Be2TeS (P2/m)
functional: MACE-MPA-0+D3(BJ) (machine-learned potential)
formation energy: -0.58 eV/atom

Mo2Ir3Zn (P4/mmm)
functional: GGA-PBEsol
formation energy: -0.31 eV/atom

VWO4 (Pbcn)
functional: r²SCAN
formation energy: -2.40 eV/atom

TiAu6Al (C2/m)
functional: r²SCAN
formation energy: -0.27 eV/atom